Mn15Co4Ga (P4/mmm) | r²SCAN | cell volume V 265.4 Å³ | number of formula units Z 1
NaCl-type HgSe | vdW-DF-cx | cell volume V 189.7 Å³ | number of formula units Z 4
orthorhombic Cu3LaBa2O7 | GGA-PBEsol | cell volume V (13 atoms) 175.9 Å³
Ga4Pt2NiSr (R-3m) | r²SCAN | cell volume V (hexagonal axes) 430.1 Å³ | number of formula units Z 3